Calculated properties

formula & symmetry & method & valence-band spin splitting [meV] & α (VB spin splitting) [eV Å] & spin-orbit-induced spin splitting in the conduction band [meV] & SOC-induced spin-splitting parameter α (conduction band) [eV Å] \\
\hline
Rb$_{2}$MgTe$_{2}$O$_{6}$ & R-3m, No. 166 & r²SCAN+SOC & 0.00 & 0.00 & 0.00 & 0.00 \\